Calculated properties

Hf₃Se₄Te₂ in P-3m1 by optB88-vdW → unit cell volume 245.5 Å³, number of formula units Z 1
Al₅GaSb₆ in P31m by PBEsol → unit cell volume 350.3 Å³, number of formula units Z 1
GaAl2P3 in Cc by HSE06+D3 → unit cell volume (Z = 4) 476.2 Å³
AgCuGa in R3m by PBE → unit cell volume (hexagonal axes, Z = 3) 140.4 Å³